{"compound": "Zr₂Cu₂Ga", "space_group": "Immm", "method": "r2SCAN", "⟨V_Bader⟩(Zr) [Å^3]": 16.1, "⟨V_Bader⟩(Cu) [Å^3]": 16.8, "⟨V_Bader⟩(Ga) [Å^3]": 18.3}
{"compound": "Ca5Pd4", "space_group": "C2/m", "method": "r2SCAN", "color coordinate L*": 76, "a* (CIELAB colour)": 2, "yellowness (b*)": 8, "CIELAB chroma": 9}